r2SCAN + spin-orbit coupling predicts that free holes in cubic hafnium(IV) nitride has a Seebeck coefficient at 900 K and a carrier concentration of 1e+18 cm⁻³ of 672 μV K⁻¹, a Seebeck coefficient at 900 K and a carrier concentration of 1e+19 cm⁻³ of 480 μV K⁻¹, a Seebeck coefficient at 900 K and a carrier concentration of 1e+20 cm⁻³ of 288 μV K⁻¹ and a Seebeck coefficient at 900 K and a carrier concentration of 1e+21 cm⁻³ of 133 μV K⁻¹. r²SCAN predicts that TcK₅O₄Cl₂ in Amm2, orthorhombic has an average volume per atom of 23 Å^3/atom. r²SCAN gives intermetallic Nb₃PdAu in I4mm, tetragonal a DOS(EF) of 0.52 per eV per atom. r²SCAN predicts that zirconium titanium zinc carbide (Zr₂TiZnC) in P4/mmm, tetragonal has a reflectivity for light of wavelength 450 nm of 51 %, a reflectivity for light of wavelength 550 nm of 49 %, a reflectivity for light of wavelength 633 nm of 49 % and a reflectivity for light of wavelength 650 nm of 50 %. r²SCAN predicts that intermetallic Hf₂RuAu₃ in P4mm, tetragonal has an average volume per atom of 18 Å^3/atom. GGA-PBEsol predicts that NbK₂SbO₆ in Fm3̄m, cubic has a lowest zone-center optical phonon frequency (negative if imaginary) of 142.0 1/cm, a ⟨ε∞⟩ of 4.850, a lattice thermal conductivity at 300 K, averaged over x, y and z of 18.16 W m⁻¹ K⁻¹, a mean phonon thermal conductivity κph at 300 K, excluding phonon-isotope scattering of 18.34 W m⁻¹ K⁻¹, a static refractive index n(0) averaged over directions of 2.202 and a birefringence (ne − no) of 0.000. r²SCAN gives SeO2 in P41212 an average electronic dielectric constant of 4.57. r²SCAN predicts that GeIrO4 in P2/m has a calculated energy gap of 0.5 eV. rev-vdW-DF2 gives Al₃PAsSb in P3m1, trigonal a calculated min. direct gap of 0.604 eV. r2SCAN+U predicts that Li3NiAl2O6 in P-1 has a formation energy relative to the convex hull of 2 meV atom⁻¹ and a ρ of 3.91 g/cm^3. r²SCAN gives intermetallic WPd₂Ag in P4/mmm, tetragonal a ρ0λ within the basal plane of 9.140 10⁻¹⁶ Ω m² and a c-axis resistivity scaling figure of merit (ρ0λ) of 11.05 10⁻¹⁶ Ω m². r²SCAN predicts that Sr3SiO in Pm-3m (on the lattice of Ca3SiO) has a near-Fermi-level density of states (DOS, window half-width ≈ 0.2 eV) of 0.029 states/eV per atom.